Formula  Symmetry  Theory  Magnetic moment at the Gd site [μ_B]  Magnetic moment at the Co site [μ_B]
Gd2Co2Al  Immm  r²SCAN  7.27  -1.36